Calculated properties

PBEsol+DMFT predicts that a neutral Mg vacancy (site 2 of 2) in Mg2FeRh4Ge (space group P4/mmm) (32-atom cell) has a maximum dynamically screened moment of a d shell in the paramagnetic state of 3.025 Bohr magnetons and a max. d-shell μ_inst of 3.147 Bohr magnetons.
AK13 gives Sc₂SiGeO₇ (space group Cm) ((001) in-plane biaxial strain of -0.75%) a theoretical VBM–CBM gap of 5.08 eV.
r2SCAN+rVV10 with HSE06 band edges predicts that the point defect S_O in Pd(IO₃)₂ (space group Pbca) (8c position, (x, y, z) = (0.12, 0.68, 0.61), μi fixed by equilibrium with the crystal's decomposition products) has a formation energy E_f of the defect with charge 0 for a Fermi level at the top of the valence band of 5.93 eV.
r2SCAN+rVV10 predicts that NbIBr₂Cl (space group C2/m) has a calculated density of 4.59 g/cm³, a formation energy ΔEcp relative to the most competing phases of 22 meV per atom and a cohesive energy Ec of 3.54 eV per atom.
r2SCAN predicts that Mg₈RhAu₂ (space group C2/m) has an elastic constant C11 of 93.9 GPa, an elastic constant C12 of 36.2 GPa, an elastic constant C13 of 39.9 GPa, an elastic constant C22 of 120 GPa, an elastic constant C23 of 52.5 GPa and an elastic constant C33 of 106 GPa.
r2SCAN predicts that Ca2Mo3As3 (space group P-6m2) has a mean atomic volume of 21.0 A^3/atom.
r2SCAN predicts that Pd₂In₂Bi (space group P4/mbm) has an interband ε2 at 3 eV of 9.2 and an interband ε2 at 5 eV of 7.1.
r2SCAN predicts that Na4Sr(CN2)3 (space group Im-3m) has a mean atomic volume of 14.5 A^3/atom.
r2SCAN with HSE06 band edges gives the point defect Mn_Zn in NaZnPO₄ (space group P2₁/c) (in the growth regime where the defect forms most readily) a formation energy E_f of the defect with charge +2 for a Fermi level at the top of the valence band of -1.81 eV and a formation energy E_f of the defect with charge +1 for a Fermi level at the top of the valence band of -1.61 eV.
SevenNet-0 (machine-learned potential) gives Mg₉InSn₂ (space group P4/mmm) a mean atomic volume of 22.8 A^3/atom.
r2SCAN predicts that CaIrZnIn (space group C2/m) has a bandgap calculated with spin–orbit coupling (SOC) of 0.00 eV.
r2SCAN gives Ba₃CaPdO₆ (space group R3̄c) a max. phonon frequency of 564 cm-1, a zone-center wavenumber νLO of the highest longitudinal mode of 564 cm-1, a centroid of the phonon DOS of 272 cm-1, a Debye temperature from the mean phonon frequency of 522 K, a largest phonon band gap of 10 cm-1 and a zero-point energy correction of 50.6 meV per atom.